Computed values

r²SCAN predicts that Ni9GaAl2 [P4/mmm] has a real part ε1 of the complex permittivity for 633 nm light of -13 and an imaginary relative permittivity (2nk) at 633 nm of 25.

r²SCAN predicts that AlZn₂La [Amm2, #38] has a real part ε1 of the complex permittivity for 633 nm light of -1.5 and an imaginary relative permittivity (2nk) at 633 nm of 35.

r²SCAN gives Pt2Ge [I4/mmm] a real part ε1 of the complex permittivity for 633 nm light of -5.8 and an imaginary relative permittivity (2nk) at 633 nm of 16.

r²SCAN predicts that Zn₂MoHf₂ [Cmmm, #65] has a real part ε1 of the complex permittivity for 633 nm light of 3.1 and an imaginary relative permittivity (2nk) at 633 nm of 12.